Computed values

With vdW-DF2, we obtain for MgAcSiBr (R-3m) a cell volume V (hexagonal axes) of 779.5 Å³ and a number of atoms in the cell of 24. Calculations on W2BaP2 (Amm2, No. 38) with DFT-PBE yield a cell volume V (30 atoms) of 746.4 Å³. With r²SCAN+rVV10, we obtain for Zr4Ti2TaMoSe16 (C2/m) a cell volume V of 1151 Å³ and a number of formula units Z of 2. Calculations on CdPbCaF6 (P3m1, No. 156) with r²SCAN+rVV10 yield a cell volume V (Z = 1) of 129.2 Å³. Calculations on MgSnTe2 (P4/mmm) with MACE-MPA-0 (machine-learned potential) yield a cell volume V of 119.9 Å³ and a number of atoms in the cell of 4. Calculations on wurtzite MgTe with PET-OMATPES (a learned potential that was trained on r²SCAN), at its own relaxed structure and not DFT's yield a cell volume V of 135.2 Å³ and a number of formula units Z of 2. With HISS, we obtain for PtB (Cmcm, No. 63) a cell volume V (Z = 4) of 84.19 Å³ and a volume per atom of 10.52 Å³. With vdW-DF-cx, we obtain for double perovskite TaLuBa2O6 a cell volume V of 585.4 Å³, a number of atoms in the cell of 40 and a volume per atom of 14.63 Å³.